DFT results

crystal & symmetry & method & electron polaron coupling constant α & conduction-band polaron binding energy [meV] & conduction-band polaron mass [mₑ] & mean LO phonon frequency ω$_{LO}$ [meV] \\
\hline
Ca3MgSi2O8 & P21/c & r²SCAN & 2.96 & 178 & 0.90 & 58 \\